| compound | space group | case | method | remark | result | observed |
|---|---|---|---|---|---|---|
| bulk 2H-molybdenum disulphide | - | N_i migration, neutral, unpaired electrons: 1 | CCSD(T) embedded in RPA+ | The program warned of gap_may_close and lost_moment; The program warned of embedding_orbital_count_uncertain, gap_may_close and lost_moment; this method missed its lab check | energy barrier for diffusion within the (0 0 1) plane 2.47 eV | - |
| Ca6 Cu16 N1 | Im-3m, No. 229 | - | r2SCAN meta-GGA | metallic, and in good metals electrons carry most of the heat | ratio of bulk modulus to shear modulus 2.28; compressional wave velocity 4.87 km/s; shear wave velocity 2.56 km/s; mean acoustic wave velocity 2.86 km/s; θD 342 K; minimum lattice thermal conductivity 0.89 W/m·K | - |
| amorphous Zn30In26Sn23Ga21 oxide | - | - | r2SCAN with HSE06's shift | a learned potential made the glass | index of refraction (n) for 633 nm light 2.052 | - |
| ZrV2S4Se2 | P-3m1 | -1.5% biaxial strain in the (0001) plane | rVV10+SOC | - | magnetization M 0.22 μ_B/atom | - |
| Ba2MgAu2 | Ibam | - | r2SCAN meta-GGA | - | ρλ figure of merit along the worst transport axis 52.0 ×10⁻¹⁶ Ω m² | - |
| Mg1 O4 V2 | I41/a, No. 88 | temperature: 300 K | r2SCAN+U | - | 100 × F_cubic/F_harmonic at classical thermal displacements 16; percent of heat-carrying phonon scattering due to four-phonon processes 3; tunnelling contribution as a percentage of thermal conductivity 1 | - |
| Ba1 Cu1 Te2 | I-4m2, No. 119 | - | DFT (PBEsol) | without LO-TO splitting | top zone-centre optical mode 180 cm^-1 | - |
| Sb2 Ta5 V1 | P-4m2, No. 115 | - | r2SCAN meta-GGA | - | interband ε2 at 0.5 eV 80; interband ε2 at 0.75 eV 52; interband ε2 at 1 eV 36; interband ε2 at 1.25 eV 30; interband ε2 at 1.5 eV 34; interband ε2 at 2 eV 28 | - |
| Na2 S6 Sb2 Ti1 | C2/m, No. 12 | - | r2SCAN meta-GGA | - | energy above the hull (EAH) 35 meV/atom; atomization energy per atom 3.66 eV per atom; crystal density 3.48 g/cm^3; heat of formation with spin-orbit effects included -0.955 eV per atom | - |
| Pd1 Rh2 Zn3 | P4/mmm, No. 123 | ε_biax = +0.5% in the (100) plane | DFT (PBEsol) | - | cell volume per atom 13.3 A^3/atom | - |
| Ba1 Bi1 Li1 | P63/mmc, No. 194 | - | r2SCAN+rVV10 | - | conduction-band density-of-states effective mass 1.1 m_e; electron effective density of states (Nc) at 300 K 2.9e+19 cm^-3; energy separation between the two lowest conduction bands 0.38 eV; hole effective mass 0.35 m_e; DOS effective mass m*_DOS (holes) 0.45 m_e; valence-band effective DOS at 300 K 7.6e+18 cm^-3 | - |
| γ-TiAl | P4/mmm | +1.5% shear strain between [110] and [001] | HSE06 hybrid DFT | - | calculated electronic band gap 0.00 eV | unstrained TiAl (phase not stated): band gap = 0 eV (metallic, no gap) |
| Ba2Rh2Ir3B4 | Fmmm | - | r2SCAN meta-GGA | - | elastic stiffness C11 363 GPa; elastic stiffness C12 98.4 GPa; elastic stiffness C13 96.4 GPa; elastic stiffness C22 243 GPa; elastic stiffness C23 121 GPa; elastic stiffness C33 352 GPa | - |
| RuC4O4F6 | P-1 | - | r2SCAN+rVV10 shifted to the HSE06 gap | - | calculated offset of the absorption onset above the band gap 0.10 eV; photon energy at which the direct absorption coefficient reaches 10 μm⁻¹ 3.94 eV; direct-transition absorption coefficient α(589 nm) 0.00 per μm; ideal PCE at 0.5 μm absorber thickness (direct transitions only) 4.8 % | - |
| Ca3Al2Si3O12 | Ia-3d | - | HSE06 hybrid DFT | - | calculated minimum direct energy gap 7.07 eV | - |
| Cu2 H1 K3 O14 P4 | P-1, No. 2 | - | r2SCAN meta-GGA | - | electron effective mass 22.00 m_e | - |